Simulation summary

Crystal & Symmetry & Functional & Result \\
\hline
Pb2AlTaO6 & Fm-3m, cubic & HSE06 hybrid DFT & volume of the conventional unit cell (40 atoms) 481.5 Å³; volume per atom 12.04 Å³ \\
NbSb2 & C2/m, monoclinic & DFT (PBEsol) & cell volume V (Z = 4) 266.0 Å³ \\
V2O5 & C2 & r2SCAN meta-GGA & volume of the unit cell (Z = 4) 532.3 Å³ \\
Gd3SbO7 & Cmcm & r2SCAN meta-GGA & unit cell volume 603.2 Å³; number of formula units Z 4 \\
In5AlSb5As & P3m1, trigonal & r2SCAN meta-GGA & volume of the unit cell 397.1 Å³; number of atoms in the cell 12; volume per atom 33.10 Å³ \\
MgHfO3 & R-3, rhombohedral & HSE06 hybrid DFT & unit-cell volume (hexagonal axes, 30 atoms) 344.6 Å³; volume per atom 11.49 Å³ \\
Hf2SnSiO8 & Cmm2, orthorhombic & DFT (PBEsol) & cell volume 267.7 Å³; number of atoms in the cell 24 \\
Ti2C & P-3m1, trigonal & optB86b-vdW & unit cell volume 39.24 Å³; number of formula units Z 1 \\
Na2NiH4 & I4/mmm & r2SCAN meta-GGA & volume of the conventional unit cell 166.0 Å³; number of atoms in the cell 14; volume per atom 11.86 Å³ \\
Heusler Co2MnSi & Fm-3m, cubic & SevenNet-l3i5 (machine-learned potential) & volume of the unit cell 178.7 Å³; number of formula units Z 4 \\
GdCoO2 & R-3m, rhombohedral & DFT (PBE) & unit cell volume (hexagonal axes) 196.4 Å³; number of atoms in the cell 12 \\
zinc-blende CdS & F-43m & PET-OMat-S (machine-learned potential) & unit-cell volume 209.2 Å³; number of atoms in the cell 8 \\
AgCu3In4Se8 & P1 & r²SCAN+rVV10 & cell volume (16 atoms) 400.0 Å³ \\
Ti4Ru & I4/m & r2SCAN meta-GGA & conventional cell volume 160.2 Å³; number of atoms in the cell 10 \\
Cs3Au2I & P4/mmm, tetragonal & AM05 & unit cell volume (6 atoms) 249.5 Å³; volume per atom 41.58 Å³ \\
high quartz (SiO2) & - & PBE+D3(BJ) & cell volume 123.7 Å³; number of atoms in the cell 9 \\